Computed values

PdPtSTe [R3m], sheet, 1 layer
functional: r2SCAN+D3(BJ)
cleavage energy: 0.83 J/m^2

monoclinic Sn$_{2}$HfS$_{5}$Se [Cm], 2D sheet, 2 layers
functional: r2SCAN+D3(BJ)
cleavage energy: 0.30 J/m^2

rhombohedral Bi$_{2}$Te$_{3}$ [R$\bar{3}$m], 2D sheet, 1 layer
functional: r2SCAN+rVV10
cleavage energy: 0.30 J/m^2

trigonal MgBrI [P3m1], 2D sheet, 3 layers
functional: PET-OMAD-S+D3(BJ) (machine-learned potential)
cleavage energy: 0.34 J/m^2

HfTe5 [Cmcm], sheet, 2 layers
functional: PBE+D3(BJ)
remark: doubtful: the k-mesh, or the interpolation on it, may be too coarse
cleavage energy: 0.37 J/m^2

CdI2-type PtO$_{2}$, 2D sheet, 4 layers
functional: vdW-DF-C09
cleavage energy: 0.65 J/m^2

rhombohedral SbI$_{3}$ [R$\bar{3}$], 2D sheet, 2 layers
functional: r2SCAN+D3(BJ)
cleavage energy: 0.19 J/m^2

monoclinic ordered In$_{0.25}$Ga$_{0.75}$Se [P2$_{1}$/m], 2D sheet, 2 layers
functional: r2SCAN+D3(BJ)
cleavage energy: 0.27 J/m^2

beta-HfNI, 2D sheet, 2 layers
functional: SevenNet-0+D3(BJ) (machine-learned potential)
cleavage energy: 0.34 J/m^2

rhombohedral BiSbSeTe$_{2}$ [R3m], 2D sheet, 1 layer
functional: PBE+D3(BJ)
cleavage energy: 0.45 J/m^2

monoclinic InSe, 2D sheet, 1 layer
functional: r2SCAN+D4
cleavage energy: 0.31 J/m^2

monoclinic W$_{2}$NbS$_{6}$ [Cm], 2D sheet, 1 layer
functional: PBE+D3(BJ)
cleavage energy: 0.60 J/m^2